Task: estimate the DFT (r2SCAN) result for In₂Al₅P₃As₄ [R3m].
Answer: harmonic mean of the directional hole effective masses 0.338 m_e

Q: What does r2SCAN+rVV10 give for La2Zr2O5Te2 [I4/mmm]?
A: The harmonic mean of the directional hole effective masses is 0.488 m_e.

Task: estimate the rev-vdW-DF2 result for oxygen difluoride [Pnma] (at 6 GPa) (remark: doubtful).
Answer: harmonic mean of the directional hole effective masses 3.522 m_e

Q: What does DFT (PBEsol) give for AuRhO₂ [R3̄m] (applied [11̄00]–[0001] shear of +1.8%) (remark: doubtful)?
A: The harmonic mean of the directional hole effective masses is 2.208 m_e.

Q: What does PBEsol+D3 give for CSe2 [P42/mnm] (remark: doubtful: it relaxed to a cell whose proportions differ from the given one's by over 8%)?
A: The harmonic mean of the directional hole effective masses is 1.002 m_e.

Task: estimate the MS1 result for BaPtSeO₆ [P312].
Answer: harmonic mean of the directional hole effective masses 4.602 m_e

Q: What does DFT (PBEsol) give for Ba₃SrAg₄S₆ [Cm]?
A: The harmonic mean of the directional hole effective masses is 0.547 m_e, the shear modulus (VRH average) is 23.95 GPa, the VRH Young's modulus is 62.75 GPa, the Hill-averaged Poisson ratio is 0.310 and the isotropic aggregate V_P is 3.956 km s⁻¹.

Q: What does DFT (r2SCAN) give for lanthanum yttriate [Imma] (ε_biax = +2% in the (100) plane, all other strains zero)?
A: The harmonic mean of the directional hole effective masses is 1.157 m_e, the elastic strain energy is 12.25 meV atom⁻¹ and the mean biaxial stress (tension positive) is 6.394 GPa.